{"formula": "Mn2NiAs", "sg": "Cmcm", "xc": "DFT-r2SCAN", "unit-cell volume [Å³]": 230.2, "number of atoms in the cell": 16}